Formula, Symmetry, Method, Result
Zr5Si3C, "P63/mcm, hexagonal", DFT-PBE, unit cell volume (Z = 2) 311.9 Å³
SnSi, "I-4m2, tetragonal", PET-OMAD-S (machine-learned potential), volume of the unit cell 84.37 Å³; number of formula units Z 2
SrMg7O8, "P3m1, trigonal", BEEF-vdW, unit-cell volume 213.8 Å³; number of formula units Z 1
ordered BiAsSe2Te0.25S0.75, "Pm, monoclinic", rev-vdW-DF2, volume of the conventional unit cell 514.6 Å³; number of atoms in the cell 20
Pt2CuAl, Fm-3m, DFT-PBEsol, cell volume 218.0 Å³; number of atoms in the cell 16
CO2, "Pbcn, orthorhombic", MACE-MPA-0+D3(BJ) (machine-learned potential), unit cell volume (Z = 4) 209.9 Å³
ordered Sn0.5Ge0.5O2, "P2/c, monoclinic", PET-OMat-S (machine-learned potential), conventional cell volume (12 atoms) 130.8 Å³; volume per atom 10.90 Å³
Tb2ThNi2, C2/m, DFT-r2SCAN, unit-cell volume (20 atoms) 466.6 Å³
CsTaAs2, "I-42d, tetragonal", DFT-PBEsol, unit cell volume 595.7 Å³; number of formula units Z 4
Zn6MoWN8, Pm, MACE-MPA-0 (machine-learned potential), unit-cell volume (16 atoms) 200.9 Å³
ordered Mg0.5Zn0.5O, "P-6m2, hexagonal", DFT-HSE06, cell volume V (4 atoms) 44.76 Å³
Ti2VB2, "P4/mbm, tetragonal", BEEF-vdW, unit cell volume (10 atoms) 111.3 Å³